First-principles data

According to derived from the RPA on formation and cohesion (on PBEsol's orbitals), Na2LiSn (F-43m) has a random-phase approximation (RPA) formation energy E_f normalized per Na atom of -0.44 eV.